Formula & Symmetry & Functional & Remark & Resistivity from phonons at 300 K (in the basal plane) [μΩ cm] & Resistivity from phonons at 300 K (along c) [μΩ cm] & Electron-phonon coupling constant λ & Electrons' mean free path at 300 K [nm] \\
\hline
HfZr2Zn3 & P4/mmm & r2SCAN & doubtful & 27.83 & 31.19 & 0.088 & 20.29 \\
SrMgZn2Si2 & P-3m1 & r2SCAN & doubtful & 61.69 & 131.0 & 0.299 & 12.61 \\
RhNi2Zn3 & P4/mmm & r2SCAN & - & 6.028 & 8.146 & 0.124 & 23.02 \\
Au2AgZn4 & R-3m & r2SCAN & - & 8.334 & 13.83 & 0.494 & 12.33 \\